DFT results

Sc8As3Se4 (space group C2/m) by r2SCAN -> Sc 3d electron count per atom (filled states) 1.9, occupied Sc 3d band centre relative to EF -2.88 eV, As 4s electron count per atom (filled states) 1.6, occupied As 4s band centre relative to EF -11.62 eV, As 4p electron count per atom (filled states) 4.1, occupied As 4p band centre relative to EF -3.43 eV
Cr5MoSi2 (space group P-4m2, no. 115) by r2SCAN -> Mo 4d electron count per atom (filled states) 5.4, occupied Mo 4d band centre relative to EF -3.20 eV, Cr 3d electron count per atom (filled states) 5.2, occupied Cr 3d band centre relative to EF -2.42 eV, Si 3p electron count per atom (filled states) 3.0, occupied Si 3p band centre relative to EF -4.39 eV
Hf3Mn8Ta (space group P1, no. 1) by r2SCAN -> Hf 5d electron count per atom (filled states) 3.2, occupied Hf 5d band centre relative to EF -1.98 eV, Ta 5d electron count per atom (filled states) 4.1, occupied Ta 5d band centre relative to EF -1.91 eV, Mn 3d electron count per atom (filled states) 5.7, occupied Mn 3d band centre relative to EF -2.76 eV
Sc5Sn3As (space group P63/mcm) by r2SCAN -> Sc 3d electron count per atom (filled states) 1.9, occupied Sc 3d band centre relative to EF -1.80 eV, Sn 5s electron count per atom (filled states) 1.4, occupied Sn 5s band centre relative to EF -7.59 eV, Sn 5p electron count per atom (filled states) 3.3, occupied Sn 5p band centre relative to EF -2.30 eV
CsCoFe2Cl8 (space group P-1) by r2SCAN+U+rVV10 -> Cs 5p electron count per atom (filled states) 6.0, occupied Cs 5p band centre relative to EF -7.42 eV, Co 3d electron count per atom (filled states) 7.2, occupied Co 3d band centre relative to EF -4.26 eV, Fe 3d electron count per atom (filled states) 6.0, occupied Fe 3d band centre relative to EF -5.50 eV
Cu2S2SeZr (space group C2/m, no. 12) by r2SCAN -> Cu 3d electron count per atom (filled states) 9.7, centre of gravity of the occupied Cu 3d states with respect to the top of the valence band -2.36 eV, Zr 4d electron count per atom (filled states) 2.8, Se 4p electron count per atom (filled states) 4.8, centre of gravity of the occupied Se 4p states with respect to the top of the valence band -3.64 eV, S 3p electron count per atom (filled states) 4.7
MnC6O6N2H6S2F6 (space group P-1) by r2SCAN+U+rVV10 -> Mn 3d electron count per atom (filled states) 5.1, centre of gravity of the occupied Mn 3d states with respect to the top of the valence band -1.86 eV, C 2p electron count per atom (filled states) 2.3, centre of gravity of the occupied C 2p states with respect to the top of the valence band -5.62 eV, O 2p electron count per atom (filled states) 4.9, centre of gravity of the occupied O 2p states with respect to the top of the valence band -3.70 eV
Hf6RhZn5 (space group Immm, no. 71) by r2SCAN -> Hf 5d electron count per atom (filled states) 3.4, occupied Hf 5d band centre relative to EF -2.37 eV, Rh 4d electron count per atom (filled states) 8.2, occupied Rh 4d band centre relative to EF -3.46 eV, Zn 3d electron count per atom (filled states) 9.9, occupied Zn 3d band centre relative to EF -7.71 eV